Compound & Symmetry & Theory & Result \\
\hline
wurtzite ZnS & P63mc & LDA & unit cell volume 73.83 Å³; number of formula units Z 2 \\
Al3SbPAs & P3m1, no. 156 & PET-OMAD-S (machine-learned potential) & cell volume V (6 atoms) 143.5 Å³ \\